Computed values

crystal	space group	case	method	remark	result
Sc2Se3	R-3c	-	DFT-PBEsol	doubtful	mean electronic relative permittivity 10.78; long-wavelength refractive index (mean over directions) 3.283
I-42d CuGaTe2 (110)/F-43m ZnTe (110) heterojunction	-	-	hybrid DFT (HSE06)	this method missed its lab check	conduction offset (film less substrate) -0.39 eV
La(SeO3)F	P21/m, No. 11	-	DFT (r2SCAN)	-	calculated least direct gap slope with log volume 4.35 eV; hydrostatic bulk modulus 27.8 GPa
vertical W0.25Mo0.75Se2/MoSe2 heterostructure of monolayers	-	-	HSE06 with r2SCAN's spin-orbit shift	-	calculated lower sheet's gap 1.79 eV; calculated upper sheet's gap 1.78 eV
LaTa2Al4	I4/mmm	-	DFT (r2SCAN)	-	interband ε2 (3 eV) 14; interband ε2 (5 eV) 9.9
C18H13AuFP	P-1, No. 2	-	r2SCAN+rVV10	-	electron mass (at 18° from [1−11]) 1.8 m_e; electron mass (at 23° from [11−1]) 2.4 m_e; electron mass (at 17° from the normal to the ac plane) 4.4 m_e
thulium oxide iodide	P4/nmm, No. 129	at 300 K	r2SCAN+rVV10	-	lattice thermal conductivity within one 100 nm grain (a) 6.5 W/(m K); lattice thermal conductivity within one 100 nm grain (b) 6.5 W/(m K); lattice thermal conductivity within one 100 nm grain (c) 0.38 W/(m K)
Sr3Ag4Sn4	Immm	-	DFT (r2SCAN)	-	nearest neighbours (Ag–Sn) 2.71 Å; nearest neighbours (Sr–Ag) 3.54 Å; nearest neighbours (Sr–Sn) 3.54 Å
Fm-3m CaF2 (110) deposited on R-3c AlF3 (10-14)	-	-	r2SCAN+rVV10	-	work of separation 1.35 J/m²; shortest distance across 1.77 Å; interface dipole -4.12 eV
Sc2Cu2Zn3	C2/m, No. 12	-	DFT (r2SCAN)	-	elastic constant (C44) 75.8 GPa; elastic constant (C55) 36.4 GPa; elastic constant (C66) 44.4 GPa; elastic constant (C15) -2.4 GPa; elastic constant (C25) -0.3 GPa; elastic constant (C35) 12.2 GPa
SrYAgTe2S	Cmcm, No. 63	-	r2SCAN+rVV10	-	mean phonon frequency (Ag) 87 cm-1; mean phonon frequency (Sr) 96 cm-1; mean phonon frequency (Y) 127 cm-1; mean phonon frequency (Te) 102 cm-1; mean phonon frequency (S) 213 cm-1
CoNiSb4	P2/m	-	DFT (r2SCAN)	-	mean interband ε2 from 800 to 2500 nm 20
Li3PaSn2Se6	C2/m, No. 12	119Sn Mössbauer spectrum	DFT (r2SCAN)	-	isomer shift against CaSnO3 or SnO2 (Sn) 3.91 mm/s; quadrupole splitting (Sn) -0.04 mm/s; field gradient Vzz (Sn) 0.47 ×10²¹ V/m²; field gradient's asymmetry (Sn) 0.43
NiCu4Sn	F-43m, No. 216	-	PET-OMat-S (machine-learned potential)	-	energy of formation 0.08 eV per atom
LiAgAl2S4	I-42m, No. 121	-	PET-OMat-S (machine-learned potential)	-	bulk modulus 56 GPa
ScZr6Zn2	C2/m, No. 12	-	DFT (r2SCAN)	-	volume 21.4 Å³ per atom
Rb2Ce2PuS6	C2/m, No. 12	-	r2SCAN+rVV10	-	spin polarisation of current 100 %
In2AlSb3	Cm, No. 8	-	DFT-PBEsol	-	highest zone-centre vibration of the computed cell 297.2 cm⁻¹
CaAl2As2O7	R32, No. 155	-	DFT (r2SCAN)	-	band edge's slope at 300 K (conduction edge at a fixed lattice) -0.46 meV/K; band edge's zero point shift (conduction edge at a fixed lattice) -357 meV; band edge's shift at 300 K (conduction edge at a fixed lattice) -432 meV
LaPd2Cu	R-3m	-	DFT (r2SCAN)	-	permittivity at 633 nm (ε1) -1.7; permittivity at 633 nm (ε2) 18
TiMoC	P31m	-	PET-OMat-S (machine-learned potential)	-	energy of formation -0.52 eV per atom
Ba3PtGa2	C2/c, No. 15	-	DFT (r2SCAN)	-	electrons per atom (filled shells, Ba 5p) 6.0; band centre from the Fermi level (filled shells, Ba 5p) -14.18 eV; electrons per atom (filled shells, Pt 5d) 9.3; band centre from the Fermi level (filled shells, Pt 5d) -3.00 eV; electrons per atom (filled shells, Ga 4s) 1.4; band centre from the Fermi level (filled shells, Ga 4s) -6.07 eV
Li2Ag2TiS4	C222	-	DFT-PBEsol	-	lowest optical phonon at the zone centre (negative if imaginary) -157.3 cm⁻¹; mean electronic relative permittivity 5.376; long-wavelength refractive index (mean over directions) 2.319
BaCaZnP2	Cmc21, No. 36	-	r2SCAN+rVV10 and r2SCAN	signs depend on the cell's orientation	piezoelectric stress coefficient (e15) 0.18 C/m²; piezoelectric stress coefficient (e24) 0.37 C/m²; piezoelectric stress coefficient (e31) 0.22 C/m²; piezoelectric stress coefficient (e32) 0.69 C/m²; piezoelectric stress coefficient (e33) -1.12 C/m²